formula & symmetry & system & theory & DFT-PBEsol W_adh for the interface with Al(001) [J/m²] & W_ad/W_coh with Al(001) (PBEsol) & interface energy with Al(001) (PBEsol) [J/m²] \\
\hline
Co3 Ni1 & P6₃/mmc & partner: Al(001), face: (1 0 0) & DFT (PBEsol) & 3.64 & 1.68 & 0.11 \\